Within r2SCAN, MgCoNi2C (P4/mmm, tetragonal) is found to have a volume of the conventional unit cell of 53.46 Å³, a number of formula units Z of 1 and a volume per atom of 10.69 Å³. Ta3Te5Se (Cm, monoclinic) was studied in rVV10, where its volume of the conventional unit cell equals 484.1 Å³ and its number of formula units Z equals 2. Mg3Ir2Ag (P4/mmm, tetragonal) was studied in r2SCAN+rVV10, where its volume of the conventional unit cell equals 93.00 Å³, its number of atoms in the cell equals 6 and its volume per atom equals 15.50 Å³. Hf2Ti4SiGeO16 (Immm, orthorhombic) was studied in r2SCAN, where its volume of the conventional unit cell equals 501.1 Å³ and its number of formula units Z equals 2. LuScTi2O7 (C2/c, monoclinic) was studied in SevenNet-l3i5 (machine-learned potential), where its volume of the conventional unit cell (44 atoms) equals 611.9 Å³ and its volume per atom equals 13.91 Å³. Cs2FeP2O7 (Cc) was studied in PBE+U, where its volume of the conventional unit cell equals 968.2 Å³ and its number of formula units Z equals 4. Within r2SCAN, Hf3GaC2 (P63/mmc, hexagonal) is found to have a volume of the conventional unit cell of 180.0 Å³, a number of formula units Z of 2 and a volume per atom of 15.00 Å³. Within AM05, NiAl2 (P-62m, hexagonal) is found to have a volume of the conventional unit cell of 118.2 Å³ and a number of atoms in the cell of 9.